First-principles data

compound & space group & theory & density of states at the Fermi level [per eV per atom] \\
\hline
Mg2PdAu4Zn & P4/mmm & r²SCAN & 0.31 \\
Ca$_{6}$MgAu$_{2}$ & Immm & r²SCAN & 0.79 \\
ScPdAg & Cmcm & r²SCAN & 0.46 \\
V$_{3}$Cr$_{3}$Mn$_{2}$ & Pmmm & r²SCAN & 0.49 \\